formula	space group	method	result
trigonal Ge4Si7C	P3m1, No. 156	PET-MAD-S 1.6 (machine-learned potential)	unit-cell volume 231.5 Å³; number of atoms in the cell 12
cubic GaSc3N4	P-43m, No. 215	SevenNet-l3i5 (machine-learned potential)	unit-cell volume 111.7 Å³; number of formula units Z 1